DFT results

According to r2SCAN, Pd6PtAg [Fm-3m] has a stiffness coefficient c11 of 226 GPa, a stiffness coefficient c12 of 157 GPa and a stiffness coefficient c44 of 81.5 GPa.
According to HSE06, SrAu3Pb [P4/nmm] (fixed SrAu3Ge cell) has a calculated band gap Eg of 0.0 eV.
According to r2SCAN, Ti2Co3In [P-3m1] has a shear elastic modulus of 90.7 GPa, an E of 229 GPa, a Poisson's ratio ν of 0.26, a theoretical density of 7.83 g/cm^3, a K of 159 GPa and a universal elastic anisotropy index of 0.09.
According to r2SCAN + SOC, Ta2VO6 [P-31m] has a μ_orb of V (spins ∥ c) of -0.044 μ_B and a V orbital moment for magnetization along [1 −1 0] of -0.035 μ_B.
According to r2SCAN, Sr2ScPt7P3 [I-4m2] has a reflectance at 450 nm of 44 %, a reflectance at 550 nm of 54 %, a reflectance at 633 nm of 55 % and a reflectance at 650 nm of 57 %.
At the r2SCAN shifted to the HSE06 gap level, Na2NpPuN4 [P2/m] shows a calculated absorption onset relative to the band gap of 0.12 eV, a direct absorption edge (α = 10 μm⁻¹) of 1.62 eV, an absorption coefficient at 589 nm from direct transitions of 13 per μm and an ideal solar cell efficiency η (thickness L = 0.5 μm, direct absorption) of 29.6 %.
According to r2SCAN-L, BeLiVO4 [I-4] has an average electron effective mass of 4.38 m₀.
At the LAK level, SrMgZnN2 [I4mm] shows a calculated band gap Eg of 0.5 eV.
According to r2SCAN with HSE06 band edges, CsOH [Pnma] (remark: only lower bounds) has a p-type pinning level above the valence band edge of 1.55 eV and an n-type doping limit below the CBM of 0.76 eV.
According to r2SCAN, Co3Ni2Rh2 [C2/m] has a Vzz(Ni) of -1.02 ×10²¹ V/m², a quadrupole asymmetry parameter for nickel of 0.59, a Ni quadrupolar coupling magnitude of 4.00 MHz, a highest NQR transition frequency for Ni of 2.11 MHz, a Vzz(Rh) of 1.69 ×10²¹ V/m² and a quadrupole asymmetry parameter for rhodium of 0.00.
According to TPSS, YRh2P2 [P4/nmm] has a calculated band gap Eg of 0.0 eV.
At the r2SCAN level, CaTi(SO4)3 [R3c] (remark: without LO-TO splitting) shows a highest optical phonon frequency at Γ of 1354 cm^-1.
At the r2SCAN+rVV10 level, TlPuS2 [R-3m] shows an effective mass of electrons in the (001) plane of 7.4 m₀.
According to r2SCAN, ScNiRh [Imma] has a Ni quadrupolar coupling magnitude of 8.88 MHz, a highest NQR transition frequency for Ni of 4.53 MHz, a Vzz(Rh) of -8.45 ×10²¹ V/m² and a quadrupole asymmetry parameter for rhodium of 0.39.
At the BEEF-vdW level, Zn2HgAsI3 [Pm] shows a formation enthalpy of -0.5 eV atom⁻¹.
According to r2SCAN, CaPd2Al [Pmmn] has an absorption cross section per unit volume of a small sphere in water from 400 to 700 nm of 31 μm²/μm³ and an absorption cross section per unit volume of a small sphere in water from 700 to 1350 nm of 3.4 μm²/μm³.
At the r2SCAN level, a (01-15) slab of MgIn2Sn2Sb2 [R-3m] shows a surface energy per unit area of 0.5 J m⁻².
At the r2SCAN level, La2PdAgAs2O2 [P-4m2] shows an imaginary part of the dielectric constant due to interband transitions at 0.5 eV of 15, an imaginary part of the dielectric constant due to interband transitions at 0.75 eV of 12, an imaginary part of the dielectric constant due to interband transitions at 1 eV of 2.4, an imaginary part of the dielectric constant due to interband transitions at 1.25 eV of 1.7, an imaginary part of the dielectric constant due to interband transitions at 1.5 eV of 1.4 and an imaginary part of the dielectric constant due to interband transitions at 2 eV of 1.3.
At the r2SCAN+U level, Fe4OF6 [P42/nmc] shows a cV(298 K) of 0.669 J/(g K).
According to r2SCAN, Zr6AgAl [I4/mmm] has a Vzz(Ag) of -0.47 ×10²¹ V/m², a quadrupole asymmetry parameter for silver of 0.00, a Vzz(Al) of -1.41 ×10²¹ V/m², a quadrupole asymmetry parameter for aluminum of 0.00, an Al quadrupolar coupling magnitude of 4.99 MHz and a highest NQR transition frequency for Al of 1.50 MHz.
At the r2SCAN level, TaW7 [P4/mmm] shows an average linear thermal expansion coefficient at 100 K of 2.8 10⁻⁶/K, an average linear thermal expansion coefficient at 200 K of 4.0 10⁻⁶/K, an average linear thermal expansion coefficient at 300 K of 4.2 10⁻⁶/K, an average linear thermal expansion coefficient at 400 K of 4.4 10⁻⁶/K, an average linear thermal expansion coefficient at 500 K of 4.4 10⁻⁶/K and an average linear thermal expansion coefficient at 700 K of 4.4 10⁻⁶/K.
At the PET-OMat-S (machine-learned potential) level, Fe2Ru9Ag [P4/mmm] shows a B0 of 235 GPa.
At the r2SCAN+rVV10 shifted to the HSE06 gap level, Fr2ThI6 [Fm-3m] shows a static index of refraction (electronic only) of 2.00, a high-frequency dielectric constant ε∞ of 4.00, a n at 589 nm of 2.08, a constringence of 16, a direct absorption edge (α = 1 μm⁻¹) of 4.06 eV and a calculated absorption onset relative to the band gap of 0.19 eV.
At the r2SCAN+rVV10 level, Rb2CuGeCl5 [Cmc21] shows an atomic volume of 27 A^3/atom.
According to r2SCAN with HSE06 band edges, a magnesium vacancy defect in MgNb2O6 [Pbcn] (remark: further charges may be stable) has an E_ZPL (electron capture, initial charge +1) of 3.77 eV, an E_rel (e⁻ capture at q = +1) of 1.36 eV, an average phonon energy for electron capture in charge state +1 of 75 meV, a lower limit on the Huang–Rhys factor for electron capture by a center of charge +1 of 18.0, a classical barrier for nonradiative electron capture in the +1 charge state of 1.07 eV and an emission peak energy for radiative electron capture in charge state +1 of 2.41 eV.
According to PBEsol+DMFT at 600 K with a fixed double counting, Fe3Cu2ZnAl4 [Pmmm] (double counting: fixed, bands: pbesol, kelvin: 600) has a percentage of magnetic-ion-derived states at the poorer edge of the DMFT gap Eg, reported as 0 if Eg is zero or set by a wide band of 0.00 %.
At the HSE06+D3 level, CuCrO2 [R-3m] shows a calculated band gap Eg of 3.3 eV. Experiment gives it a band gap of 3.2 eV.
At the r2SCAN level, Y4CuBi [P21/m] shows a net spin moment μS from a spin-orbit calculation of 1.68 μB per formula unit.
At the r2SCAN+rVV10 level, SrGa2I6 [R3] shows an in-plane (ab) hole effective mass of 3.4 m₀ and a hole mass parallel to the c-axis of 1.6 m₀.
According to r2SCAN+rVV10, a W0.5Mo0.5Te2/WSSe heterobilayer has a binding energy between the layers of 17.5 meV Å⁻², a vdW gap width of 3.75 Å and an interface dipole energy of -0.0153 eV.
According to r2SCAN+rVV10, VCr2CoAs3 [P21/m] has an atomic volume of 15 A^3/atom.
At the r2SCAN+rVV10 level, Rb3Np3VS8 [R-3m] shows an E_above_hull of 47 meV/atom, a crystal binding energy relative to isolated atoms of 4.86 eV atom⁻¹, a theoretical density of 5.03 g/cm^3 and a ΔHf (incl. SOC) of -1.724 eV atom⁻¹.